At the TM level, LuIrAl (P-62m) shows a conventional cell volume of 161.7 Å³ and a number of formula units Z of 3.
According to r2SCAN meta-GGA, rhombohedral FeMgF6 (R-3) (remark: doubtful: two programs disagree under PBEsol) has a conventional cell volume (hexagonal axes, 24 atoms) of 289.7 Å³ and a volume per atom of 12.07 Å³.
At the r2SCAN+rVV10 level, hexagonal KC7Bi3 (P6/m) shows a conventional cell volume of 415.6 Å³, a number of formula units Z of 2 and a volume per atom of 18.89 Å³.
At the DFT-LDA level, tetragonal Mo2VNb (P4/mmm) shows a conventional cell volume (Z = 1) of 59.45 Å³.
At the PET-MAD-S 1.6 (machine-learned potential) level, cubic Si4GeC3 (P-43m) shows a conventional cell volume of 100.3 Å³ and a number of atoms in the cell of 8.
According to r2SCAN meta-GGA, epsilon carbide (Fe3C) (remark: doubtful) has a conventional cell volume of 81.75 Å³ and a number of atoms in the cell of 8.
At the r2SCAN meta-GGA level, SrPt2 (Fd-3m) shows a conventional cell volume (Z = 8) of 479.6 Å³.
According to GGA-PBEsol, tetragonal As2CuO4 (P4/ncc) (remark: not the ground state) has a conventional cell volume of 367.0 Å³ and a number of formula units Z of 4.
According to PET-OMat-S (machine-learned potential), tetragonal Al2CuPt (P4/mmm) has a conventional cell volume of 56.14 Å³ and a number of atoms in the cell of 4.
According to r2SCAN meta-GGA, Ti2Nb4Ga3C3 (C2/c) has a conventional cell volume of 677.3 Å³ and a number of atoms in the cell of 48.
At the MACE-MPA-0 (machine-learned potential) level, K3H3BrCl2I3 (P1) shows a conventional cell volume of 472.3 Å³, a number of atoms in the cell of 12 and a volume per atom of 39.36 Å³.
At the rev-vdW-DF2 level, 2H-niobium(IV) telluride shows a conventional cell volume of 165.0 Å³ and a number of atoms in the cell of 6.
According to HSE06 hybrid DFT, orthorhombic GaInCu2Se2S2 (Fmm2) has a conventional cell volume of 696.0 Å³, a number of formula units Z of 4 and a volume per atom of 21.75 Å³.
According to rMS-RPBEl, tetragonal Mn3Al2Hf (P4/mmm) has a conventional cell volume of 90.86 Å³, a number of atoms in the cell of 6 and a volume per atom of 15.14 Å³.
According to r2SCAN meta-GGA, monoclinic AlLa2O4 (P21/c) has a conventional cell volume (Z = 8) of 925.1 Å³.
At the r2SCAN meta-GGA level, rhombohedral TaZr2UC4 (R3m) shows a conventional cell volume (hexagonal axes, Z = 3) of 313.2 Å³ and a volume per atom of 13.05 Å³.